First-principles data

Crystal & Symmetry & System & Method & Result \\
\hline
Co2 Pt1 Sc6 & Immm, orthorhombic & - & r2SCAN & states at Fermi level with spin-orbit coupling 0.70 per eV per atom; cohesive energy with spin-orbit coupling 4.72 eV/atom \\
YBO2Te & Cmc21 & at 300 K & r2SCAN & cubic forces at classical thermal displacements percent of harmonic 14 \\
P42/nmc HgI2(001) covered by Fm-3m Th(100) & - & - & r2SCAN+rVV10 & shortest distance across 3.25 Å; interface dipole -0.83 eV \\
Co1 Cu1 F6 Ga1 & P-31c, trigonal & - & r2SCAN+U & field gradient Vzz (Cu) 0.156 ×10²¹ V/m²; field gradient's asymmetry (Cu) 0.00; quadrupole coupling size (Cu) 0.830 MHz; highest NQR line (Cu) 0.415 MHz; field gradient Vzz (Co) 9.54 ×10²¹ V/m²; field gradient's asymmetry (Co) 0.00 \\